DFT results

We ran PBE+U on LiFe2OF5 in Cm, No. 8 and found that its unit cell volume (Z = 2) is 227.3 Å³.
When rock-salt NaCl in Fm-3m is calculated with LDA, the unit cell volume (Z = 4) is 163.0 Å³.
We ran r2SCAN+rVV10 on sodium niobate in R-3c, No. 167 and found that its unit cell volume (hexagonal axes, Z = 6) is 351.9 Å³.
We ran PBEsol on LaZn in Pm-3m, No. 221 and found that its unit cell volume (Z = 1) is 50.21 Å³.
When Fr4ZnAsP in R3m, No. 160 is calculated with PET-MAD-S 1.6 (machine-learned potential), the unit cell volume (hexagonal axes) is 947.2 Å³ and the number of formula units Z is 3.
We ran r2SCAN+U on CsPu3O9 in P-1, No. 2 and found that its unit cell volume is 447.7 Å³, its number of atoms in the cell is 26 and its volume per atom is 17.22 Å³.
We ran PET-MAD-S 1.6+D3(BJ) (machine-learned potential) on Bi2Te2S in C2/m, No. 12 and found that its unit cell volume is 313.2 Å³ and its number of atoms in the cell is 10.
We ran OFR2 on barium sulfide in P63/mmc, No. 194 and found that its unit cell volume (4 atoms) is 125.1 Å³.
When germanium arsenide in R3m, No. 160 is calculated with r2SCAN+rVV10, the unit cell volume (hexagonal axes, 12 atoms) is 289.4 Å³ and the volume per atom is 24.12 Å³.
When HfZn in P4/nmm, No. 129 is calculated with SOGGA, the unit cell volume (Z = 2) is 69.91 Å³.
When Mg4IrPtSi2 in P-6m2, No. 187 is calculated with r2SCAN, the unit cell volume is 133.8 Å³ and the number of atoms in the cell is 8.
When CaH4O2Br2 in C2/m, No. 12 is calculated with r2SCAN, the unit cell volume (Z = 2) is 345.3 Å³.
When MoRuIrO6 in P3m1, No. 156 is calculated with r2SCAN, the unit cell volume is 87.15 Å³ and the number of atoms in the cell is 9.
We ran r2SCAN on Ba3Au2Sn3 in Cmcm and found that its unit cell volume is 1079 Å³ and its number of atoms in the cell is 32.
We ran r2SCAN on kieserite-type MgSeO4·H2O and found that its unit cell volume is 386.6 Å³ and its number of atoms in the cell is 36.
We ran PET-OMat-S (machine-learned potential) on NiTaN2 in P-6m2, No. 187 and found that its unit cell volume is 41.14 Å³ and its number of formula units Z is 1.
When Ca3Ni2Zn4 in C2/m is calculated with r2SCAN, the unit cell volume (18 atoms) is 356.0 Å³.
When HfZr2SiO8 in Amm2, No. 38 is calculated with r2SCAN, the unit cell volume (24 atoms) is 258.1 Å³.
We ran PBE on RbCaInP2 in P-4m2, No. 115 and found that its unit cell volume is 176.9 Å³, its number of formula units Z is 1 and its volume per atom is 35.39 Å³.
When Cu2Ag5 in C2/m is calculated with r2SCAN, the unit cell volume (Z = 2) is 219.0 Å³.
We ran vdW-DF2 on Hf2Ti2SSe7 in P3m1, No. 156 and found that its unit cell volume (12 atoms) is 317.1 Å³.
When C14H10P2 in P21/c, No. 14 is calculated with PBEsol+D3, the unit cell volume is 527.1 Å³, the number of atoms in the cell is 52 and the volume per atom is 10.14 Å³.
We ran r2SCAN on TiWB in Cmcm, No. 63 and found that its unit cell volume (Z = 4) is 147.1 Å³.
When Mg2Rh2Ge in C2/m, No. 12 is calculated with N12, the unit cell volume (10 atoms) is 164.8 Å³.